{"formula": "Zr₂S", "sg": "No. 58", "xc": "r²SCAN", "magnetic moment per formula unit [μB]": 0.00}
{"formula": "Rb3NaCr2Cl9", "sg": "P-3m1", "xc": "r2SCAN+U+rVV10", "net magnetisation [μB per formula unit]": 7.00}
{"formula": "SmAu₄Cd₂", "sg": "No. 139", "xc": "r²SCAN", "remark": "4f moments left out", "magnetic moment [μB/formula unit]": 0.00}
{"formula": "Mn2SnSe4", "sg": "P2/m", "xc": "AM05", "magnetic moment per formula unit [μB]": 0.00}
{"formula": "Co₈Pt₃", "sg": "No. 12", "xc": "r2SCAN+rVV10", "total magnetic moment [μB per formula unit]": 16.45}
{"formula": "Cu₂PdCo₄Pt", "sg": "No. 123", "xc": "HSE", "remark": "another spin order may be lower", "magnetic moment per formula unit [μB]": 8.87}
{"formula": "6H-Ba₃FeRu₂O₉", "xc": "r²SCAN", "total magnetic moment per formula unit [μB]": 0.00}
{"formula": "HoNiIn₂", "sg": "No. 63", "xc": "r²SCAN", "remark": "4f moments left out", "net moment [μB/formula unit]": 0.00}
{"formula": "BaMgSn", "sg": "No. 129", "xc": "r2SCANh", "total spin moment [μB per formula unit]": 0.00}
{"formula": "Li₃GaH", "sg": "No. 221", "xc": "r²SCAN", "magnetic moment per formula unit [μB]": 0.00}
{"formula": "NaPd₃H₂", "sg": "No. 65", "xc": "LDA", "total magnetic moment [μB per formula unit]": 0.00}
{"formula": "Cs₂O₃(ClO₄)", "sg": "No. 44", "xc": "r²SCAN", "remark": "the magnetic order is undecided", "net moment [μB/formula unit]": 1.0}